At the BEEF-vdW level, the (11-20) facet of O3-type sodium titanium disulfide (slab thickness = 10.4 Å) shows a DOS within ~0.2 eV of EF of 0.577 states/eV per atom.